First-principles data

Within PBEsol, Ba3PbSe4 (Pm-3m) is found to have a mean electronic relative permittivity of 7.880, a long-wavelength refractive index (mean over directions) of 2.807 and a birefringence (extraordinary less ordinary index) of 0.000.